First-principles data

[r²SCAN+rVV10] NbRu (111) [P4/mmm]/Sr₃As₄ (010) [Fdd2] interface (remark: this method failed a lab check: work of separation): separation work = 2.59 J/m2
[r2SCAN meta-GGA] Zn₂Pd₄La₃ in C2/m: average partial charge on lanthanum by Bader partitioning = 1.42 e, average partial charge on palladium by Bader partitioning = -1.04 e, average partial charge on zinc by Bader partitioning = -0.05 e
[r²SCAN+rVV10] SnTe in Pm3̄m: average QTAIM atomic volume of Sn = 24.6 Å3, average QTAIM atomic volume of Te = 32.7 Å3
[MS1] Rh₃Si (101) in I4/mcm, 6.5 Å thick (remark: doubtful: it includes the strain energy of another functional's geometry): surface formation energy = 2.21 J/m2
[MS0] InNbHf₂ in Cmmm: volume per atom = 20.4 A^3/atom
[r2SCAN meta-GGA] GaBiCa₂O₆ in R3: formation energy per atom = -2.18 eV/atom
[r2SCAN meta-GGA] BaNbF7 in Pa-3: number of 5p electrons per barium atom in filled states = 6.0, normalized first moment of the occupied Ba 5p projected density of states about the VBM = -8.20 eV, number of 4d electrons per niobium atom in filled states = 2.1, normalized first moment of the occupied Nb 4d projected density of states about the VBM = -3.36 eV, number of 2p electrons per fluorine atom in filled states = 5.6, normalized first moment of the occupied F 2p projected density of states about the VBM = -1.54 eV
[r2SCAN meta-GGA] Ag₄LaCa in Imm2: shear elastic modulus = 16.6 GPa, tensile modulus = 45.5 GPa, Poisson coefficient = 0.37, volumetric mass density = 7.11 g/cm3, bulk modulus under hydrostatic loading = 58.4 GPa, universal anisotropic index = 0.59
[r²SCAN+rVV10] AcLi₂KI₆ in R3: number of 3p electrons per potassium atom in filled states = 6.0, normalized first moment of the occupied K 3p projected density of states about the VBM = -12.54 eV, number of 6d electrons per actinium atom in filled states = 1.7, number of 5f electrons per actinium atom in filled states = 0.5, normalized first moment of the occupied Ac 5f projected density of states about the VBM = -1.96 eV, number of 5p electrons per iodine atom in filled states = 5.5
[r2SCAN meta-GGA] Au2F in C2: absorption cross section per unit volume of a small sphere in water from 400 to 700 nm = 25 μm²/μm³, absorption cross section per unit volume of a small sphere in water from 700 to 1350 nm = 8.6 μm²/μm³
[HSE06 hybrid DFT] AlLaSi₂ in P3̄m1: lowest zone-centre optic mode frequency (negative when imaginary) = 83.58 cm⁻¹
[r2SCAN meta-GGA] Sr2MgCu3Sb4 in P-4m2: L* (CIELAB colour) = 69, color coordinate a* = -3, b* (CIELAB color) = -7, colour coordinate C* (CIELAB) = 8
[bond-order (force field)] ordered CdSe₀.₆Te₀.₄ in Imm2, (010) biaxial strain, ε_∥ = +1.6%, ε_⊥ = 0: lowest zone-centre optic mode frequency (negative when imaginary) = 44.37 cm⁻¹
[r²SCAN+rVV10] Sc₃Te₂Se₂ in C2/m: resistivity × MFP, worst axis = 33.3 ×10⁻¹⁶ Ω m²
[r²SCAN+U+rVV10] CoBr₂·2H₂O in C2/m: average QTAIM atomic volume of Co = 10.6 Å3, average QTAIM atomic volume of O = 17.2 Å3, average QTAIM atomic volume of H = 2.2 Å3, average QTAIM atomic volume of Br = 33.9 Å3
[r²SCAN+U] SnMn₄O₈ in C2/m: single-crystal elastic constant C46 = 0.4 GPa
[r2SCAN meta-GGA] Cu₃LaSe₃ in R3̄: volume per atom = 21.2 A^3/atom
[r2SCAN meta-GGA] Al₃ZnAu₄La₂ in P4̄m2: resistivity × MFP, worst axis = 38.0 ×10⁻¹⁶ Ω m²
[r²SCAN+rVV10] C4H4O4Pb in P21/c: formation energy per atom = -0.79 eV/atom
[DFT (PBEsol)] Li₂NaAs in Fm3̄m: harmonic average of the effective mass of holes over crystal directions = 0.272 m₀, Hill shear modulus = 26.76 GPa, VRH Young's modulus = 64.20 GPa, second-order elastic constant C11 = 63.52 GPa, second-order elastic constant C12 = 21.66 GPa
[r2SCAN meta-GGA] MnTi₄C₃ in P6₃/mmc: shear elastic modulus = 112 GPa, tensile modulus = 265 GPa
[r2SCAN meta-GGA] AlPd₂Hf₂Sb in I4̄2d: maximum longitudinal piezoelectric coefficient e_33* = 0.34 C/m², longitudinal piezoelectric d constant maximised over direction = 2.3 pC/N, highest shear-mode piezoelectric charge coefficient = 4.2 pC/N, absolute hydrostatic piezoelectric constant d_h = 0.0 pC/N, largest longitudinal piezoelectric voltage constant = 11.7 mV m/N, maximum piezoelectric coupling k² for the thickness mode = 0.3 %
[r2SCAN meta-GGA] SrBiO2(NO3) in Cm: average QTAIM atomic volume of Sr = 17.1 Å3, average QTAIM atomic volume of Bi = 23.3 Å3, average QTAIM atomic volume of N = 6.0 Å3, average QTAIM atomic volume of O = 14.7 Å3
[r2SCAN meta-GGA] NiLuP₂ in P4/nmm: volume per atom = 15.5 A^3/atom